Calculated properties

| Crystal | Space group | Method | Result |
|---|---|---|---|
| trigonal MoW2NbSe8 | P3m1 | PBE+D3(BJ) | volume of the unit cell (Z = 1) 241.4 Å³ |
| monoclinic AlCdIr4B4 | C2/m | PET-MAD-S 1.6 (machine-learned potential) | volume of the unit cell (Z = 2) 237.7 Å³ |
| hexagonal Ba2Zn2SiPb | P-6m2 | vdW-DF | volume of the unit cell (Z = 1) 195.2 Å³ |
| orthorhombic TaCoSi2 | Pnma | PBE | volume of the unit cell 219.0 Å³; number of atoms in the cell 16 |
| Sn2(PO4)F | P4/nmm | r2SCAN+rVV10 | volume of the unit cell 258.1 Å³; number of formula units Z 2 |
| trigonal Ba2H3Br | P-3m1 | r2SCAN | volume of the unit cell 130.8 Å³; number of formula units Z 1 |
| InAl2GaS6 | R3 | PET-MAD-S 1.6+D3(BJ) (machine-learned potential) | volume of the unit cell (hexagonal axes) 550.8 Å³; number of formula units Z 3 |
| monoclinic HfCl2I2 | P2/c | PET-OMat-S+D3(BJ) (machine-learned potential) | volume of the unit cell 344.1 Å³; number of atoms in the cell 10; volume per atom 34.41 Å³ |
| tetragonal RhPt3O5 | P42/m | r2SCAN | volume of the unit cell 224.3 Å³; number of atoms in the cell 18 |
| tetragonal NiNb4Ge | P4/mcc | r2SCAN | volume of the unit cell (Z = 2) 196.0 Å³ |
| LaNbO4 | I41/a | r2SCAN | volume of the unit cell (24 atoms) 339.8 Å³ |
| tetragonal Co2Ni2GePb | P4mm | r2SCAN | volume of the unit cell (Z = 1) 83.11 Å³ |